Computed values

Within TM, LiKSO₄ (I4̄, no. 82) is found to have a cell volume of 217.5 Å³, a number of atoms in the cell of 14 and a volume per atom of 15.53 Å³.
USc₂NbC₄ (P2/m, no. 10) was studied in DFT-r2SCAN, where its cell volume (8 atoms) equals 103.6 Å³ and its volume per atom equals 12.95 Å³.
TlBiS2 (R-3m) was studied in DFT-r2SCAN, where its cell volume (hexagonal axes) equals 327.8 Å³, its number of formula units Z equals 3 and its volume per atom equals 27.32 Å³.
Within DFT-PBEsol, Pb₂GeO₄ (Fddd, no. 70) is found to have a cell volume of 904.2 Å³ and a number of formula units Z of 8.
Within DFT-PBEsol, Mg₂Hf₂ZnCd₃ (Fmmm, no. 69) is found to have a cell volume of 624.9 Å³ and a number of formula units Z of 4.
Within r²SCAN-L, Mg₂Zn₂S₃Se (Pm, no. 6) is found to have a cell volume of 174.1 Å³ and a number of atoms in the cell of 8.
Within DFT-HSE06, Sr₂MgRhO₆ (I4/m, no. 87) is found to have a cell volume of 241.2 Å³, a number of formula units Z of 2 and a volume per atom of 12.06 Å³.
Within DFT-r2SCAN, Eu₂ZnH₆ (P3̄m1, no. 164) is found to have a cell volume (Z = 1) of 95.43 Å³.
AlIrZn₂ (I4̄m2, no. 119) was studied in DFT-r2SCAN, where its cell volume equals 109.9 Å³, its number of formula units Z equals 2 and its volume per atom equals 13.73 Å³.
YVO3 (Pnma) was studied in DFT-r2SCAN, where its cell volume equals 224.4 Å³ and its number of atoms in the cell equals 20.
Within MACE-MPA-0 (machine-learned potential), HgSTe₄ (Pmmn, no. 59) is found to have a cell volume of 379.4 Å³, a number of atoms in the cell of 12 and a volume per atom of 31.62 Å³.
RbFeCl₃ (P6₃/mmc, no. 194) was studied in PET-OMat-S (machine-learned potential), where its cell volume (10 atoms) equals 267.6 Å³.
Sc₄Ni₂PdAu (R3̄m, no. 166) was studied in DFT-r2SCAN, where its cell volume (hexagonal axes) equals 413.5 Å³ and its number of formula units Z equals 3.
Within DFT-PBE, Fe₂MnNi (P2/m, no. 10) (remark: not the ground state) is found to have a cell volume (Z = 1) of 43.48 Å³ and a volume per atom of 10.87 Å³.
LaAg2HgSi (I4mm) was studied in DFT-PBEsol, where its cell volume equals 212.1 Å³ and its number of formula units Z equals 2.
Ir₂NiSi₆ (I4/mmm, no. 139) was studied in PET-OMat-S (machine-learned potential), where its cell volume equals 267.2 Å³ and its number of formula units Z equals 2.
Within B3LYP, Sn₃P₄ (P4̄3m, no. 215) is found to have a cell volume of 187.3 Å³ and a number of formula units Z of 1.
Within MACE-MPA-0 (machine-learned potential), ZrNbNO₃ (P2₁, no. 4) is found to have a cell volume (Z = 2) of 141.8 Å³ and a volume per atom of 11.82 Å³.
Within DFT-r2SCAN, HInO₂ (R3m, no. 160) is found to have a cell volume (hexagonal axes, 12 atoms) of 133.5 Å³.
Within vdW-DF3-opt2, NaBeN (R3m, no. 160) is found to have a cell volume (hexagonal axes, Z = 3) of 95.85 Å³.
B1 YAs was studied in DFT-PBEsol, where its cell volume equals 190.2 Å³, its number of formula units Z equals 4 and its volume per atom equals 23.78 Å³.
PbHg4S3Te2 (I4/mmm) was studied in MACE-MPA-0 (machine-learned potential), where its cell volume equals 526.0 Å³ and its number of formula units Z equals 2.
orthorhombic HoAlO₃ was studied in DFT-HSE06, where its cell volume (Z = 4) equals 200.8 Å³ and its volume per atom equals 10.04 Å³.
Within rev-vdW-DF2, SrBi₂S₄ (R3̄m, no. 166) is found to have a cell volume (hexagonal axes) of 556.1 Å³ and a number of atoms in the cell of 21.
Within DFT-r2SCAN, Li8Cu (I4/mmm) is found to have a cell volume (18 atoms) of 319.0 Å³.
Na₂AgTlF₆ (R3, no. 146) was studied in PET-MAD-S 1.6 (machine-learned potential), where its cell volume (hexagonal axes) equals 444.2 Å³ and its number of atoms in the cell equals 30.
MoAg (P2₁/m, no. 11) was studied in EAM (force field) (remark: doubtful), where its cell volume (Z = 2) equals 69.87 Å³.
Co₃RhAl₄ (Im3̄m, no. 229) was studied in MACE-MPA-0 (machine-learned potential), where its cell volume equals 194.3 Å³ and its number of formula units Z equals 2.
Within DFT-r2SCAN, TiIn (R3̄m, no. 166) is found to have a cell volume (hexagonal axes, 6 atoms) of 118.6 Å³.
Within DFT-r2SCAN, GaSbO₄ (P4̄2₁m, no. 113) is found to have a cell volume (Z = 2) of 129.2 Å³.
Ca₂PbSe₃ (P3̄m1, no. 164) was studied in OFR2, where its cell volume equals 158.9 Å³ and its number of formula units Z equals 1.
TbInO₃ (P6₃cm, no. 185) was studied in LAK, where its cell volume (Z = 6) equals 435.3 Å³ and its volume per atom equals 14.51 Å³.